Calculated properties

r2SCAN run on Cr2Li2Se5Sr in #1 finished: unit cell volume = 1736 Å³, number of formula units Z = 8
vdW-DF2 run on GeInS in #166 finished: volume of the unit cell (hexagonal axes, Z = 6) = 517.8 Å³, volume per atom = 28.77 Å³
r2SCAN run on MoV in #74 finished: cell volume (8 atoms) = 114.8 Å³
r2SCAN run on Ba4Se3Te in I4/mmm finished: unit cell volume = 617.9 Å³, number of formula units Z = 2, volume per atom = 38.62 Å³
PBEsol run on scandium orthotantalate in #119 finished: unit cell volume (Z = 2) = 157.0 Å³
HISS run on sodium manganese(III) oxide in #13 finished: unit cell volume = 85.28 Å³, number of atoms in the cell = 8
r2SCAN run on CsHgTl3 in #107 finished: cell volume (10 atoms) = 361.1 Å³, volume per atom = 36.11 Å³
MACE-MPA-0 (machine-learned potential) run on Mo4Nb in #12 finished: volume of the unit cell = 161.5 Å³, number of atoms in the cell = 10
r2SCAN run on Eu2Se5Y2 in #12 finished: cell volume (36 atoms) = 1067 Å³, volume per atom = 29.65 Å³
PBE run on AsLaTe in #62 finished: unit cell volume = 346.2 Å³, number of atoms in the cell = 12, volume per atom = 28.85 Å³
r2SCAN run on Ba4Mg3Zn in #123 finished: unit cell volume = 318.2 Å³, number of atoms in the cell = 8
r2SCAN run on AuCa2Rh in #123 finished: unit-cell volume (Z = 1) = 86.12 Å³
r²SCAN+U run on CsBa2Cr2F9 in C2 finished: volume of the unit cell (Z = 2) = 441.8 Å³
TPSS run on Be4CdTe5 in #119 finished: volume of the unit cell (20 atoms) = 502.8 Å³
optB86b-vdW run on Mo2NiRu in #25 finished: unit cell volume = 55.36 Å³, number of formula units Z = 1, volume per atom = 13.84 Å³
r2SCAN run on Al5CoIr4 in #123 finished: cell volume (Z = 1) = 130.2 Å³
r2SCAN run on Sc7GaN8 in Cmmm finished: cell volume V = 357.2 Å³, number of formula units Z = 2
EAM (force field) run on Mo3Ni2W3 in #99 finished: volume of the conventional unit cell = 126.3 Å³, number of atoms in the cell = 8
LAK run on As2BiCa4Mg2Sb in #8 finished: cell volume V (20 atoms) = 578.9 Å³
rVV10 run on Pt2Se8SnTi in #10 finished: volume of the conventional unit cell = 282.2 Å³, number of atoms in the cell = 12, volume per atom = 23.52 Å³
r2SCAN run on CuGaMn in #189 finished: cell volume V (9 atoms) = 121.9 Å³
r2SCAN run on CCr2Rh in #160 finished: cell volume V (hexagonal axes, Z = 3) = 131.3 Å³, volume per atom = 10.94 Å³
PBEsol run on Ti3Ir3Al2 in R3m finished: cell volume (hexagonal axes, 24 atoms) = 344.2 Å³
AM05 run on GaIn2Zr3 in #123 finished: unit cell volume = 120.7 Å³, number of atoms in the cell = 6